HSE06 run on Sc₆O (space group P3̄1m, No. 162) finished: lowest zone-center optical phonon frequency (negative if imaginary) = 143.0 cm^-1
HSE06 run on InGa₂As₃ (space group C222₁, No. 20), lead replacing indium, on 1 of 4 sublattice sites (remark: doubtful: it includes the strain energy of another functional's geometry) finished: ΔE_sub = 1.62 eV
r²SCAN+rVV10 on a learned potential's paths run on La₃CuSiSe₇ (space group P6₃, No. 173), Cuᵢ migration, ion charge: 1, path: the easiest finished: E_mig = 0.16 eV
r²SCAN+rVV10 run on Zn₅Te₄S (space group Imm2, No. 44) finished: atomic volume = 26.2 Å^3/atom
r²SCAN+rVV10 shifted to the HSE06 gap run on Pb(NH3)2Br2 (space group C2/m) finished: refractive index (589 nm, 42° from c) = 1.76, refractive index n at 35° from [100] (λ = 589 nm) = 1.95, b-axis refractive index at 589 nm = 1.97
r²SCAN+rVV10, from the Fermi surface run on Sc3Sb2Se (space group Immm) finished: average unscreened plasma frequency = 3.65 eV
r²SCAN+rVV10 run on LaNCl₃ (space group P1̄, No. 2) finished: E_above_hull = 105 meV atom⁻¹, E_coh = 4.79 eV/atom, ρ_calc = 2.97 g/cm³
r²SCAN run on GaAl₆P₄As₃ (space group R3m, No. 160), biaxially strained by -1% in the (112̄0) plane finished: lowest zone-center optical phonon frequency (negative if imaginary) = 47.20 cm^-1